{"formula": "Mg3Al2Se6 (magnesium aluminum selenide)", "sg": "R3, rhombohedral", "case": "for T = 600 K", "xc": "r2SCAN+rVV10", "median mean free path of heat-carrying phonons [nm]": 34, "median group velocity vg of the heat carriers [km s⁻¹]": 2.0, "τ_median of heat-conducting phonons [ps]": 16}
{"formula": "α-arsenic tritelluride", "sg": "C2/m, monoclinic", "case": "for T = 300 K", "xc": "r2SCAN+rVV10", "phonon frequency below which 50% of the heat is carried [cm-1]": 32, "phonon frequency below which 90% of the heat is carried [cm-1]": 106}
{"formula": "C18H24CuN2O16S2", "sg": "P-1, triclinic", "xc": "hybrid DFT (HSE06)", "size of the largest magnetic moment inside any copper atomic sphere [μ_B]": 0.79}
{"formula": "YHf3S6", "sg": "C2/m", "xc": "r2SCAN+rVV10", "net magnetic moment μ [Bohr magnetons per atom]": 0.00}
{"formula": "Sr3VN3 (strontium vanadium nitride)", "sg": "Cmcm, orthorhombic", "case": "for T = 600 K", "xc": "DFT (r2SCAN)", "upper cut-off frequency enclosing 50% of the integrated spectral thermal conductivity κ(ω) for 100 nm grains [cm-1]": 65, "upper cut-off frequency enclosing 90% of the integrated spectral thermal conductivity κ(ω) for 100 nm grains [cm-1]": 280}
{"formula": "ZnCrF6 (zinc chromium fluoride)", "sg": "R-3, rhombohedral", "case": "(01-12) face, terminated by F over 2 F", "xc": "r2SCAN+U", "vertical relaxation of surface fluorine (negative towards the centre of the slab) [angstrom]": 0.07}
{"formula": "Sc2ZrTi2N6", "sg": "Cmcm", "xc": "DFT (r2SCAN)", "heat of formation [eV/atom]": -1.86}
{"formula": "Co-Pd-Al compound Co4PdAl5", "sg": "P4/mmm, tetragonal", "xc": "DFT (r2SCAN)", "unscreened plasma frequency [eV]": 3.78, "r.m.s. Fermi speed [×10⁵ m/s]": 4.64, "λ × ρ0 [×10⁻¹⁶ Ω m²]": 17.5, "minimum plasma energy ħω_p [eV]": 3.56, "largest principal plasma frequency [eV]": 3.89, "product of resistivity and electron mean free path along the most favourable axis [×10⁻¹⁶ Ω m²]": 16.4}
{"formula": "SnAl2GaRhSc3Ge", "sg": "Pm, monoclinic", "xc": "N12", "remark": "doubtful: it includes the strain energy of another functional's geometry", "alloy formation enthalpy from the Amm2 parent compounds Sc3RhGaAl2Ge2 and Sc3RhGaAl2Sn2 [meV/atom]": 6.721}
{"formula": "MgCdHg2Se4 (magnesium cadmium mercury selenide)", "sg": "I-42m, tetragonal", "case": "-1.6% uniaxial deformation along [100]", "xc": "hybrid DFT (HSE06)", "minimum optical phonon frequency ω_min at the Γ point (imaginary modes negative) [cm-1]": 26.37}
{"formula": "Pu-Al compound PuAl3", "sg": "R-3m, rhombohedral", "xc": "DFT (r2SCAN)", "largest sphere-integrated spin magnetisation [μ_B]": 4.99}
{"formula": "Mg2ZnBN3", "sg": "P63/mmc", "xc": "perturbation theory (r2SCAN)", "ε∞ used in AMSET": 4.4}